DFT results

With r2SCAN, we obtain for the ordered Mo₃Ge₀.₂₅Si₀.₇₅(0 0 1) surface in Pmmm, no. 47 (remark: on the Mo2Ge side of (001), next to Mo) a kinetic barrier to dissociation of surface-bound NH₃ with the r2SCAN meta-GGA of 0.53 eV, a r2SCAN saddle-point energy for NH₃ dissociation of -0.48 eV and a DFT-r2SCAN energy of side-by-side NH₃ dissociation products of -1.88 eV.